Simulation summary

| crystal | symmetry | case | theory | cutoff frequency for 50% of the phonon heat transport [cm⁻¹] | cutoff frequency for 90% of the phonon heat transport [cm⁻¹] |
|---|---|---|---|---|---|
| ScYTeO<sub>6</sub> | P-31c, trigonal | at a temperature of 300 K | r²SCAN | 72 | 166 |
| ZrMg<sub>2</sub>O<sub>4</sub> | C2/m, monoclinic | at a temperature of 600 K | r²SCAN | 74 | 323 |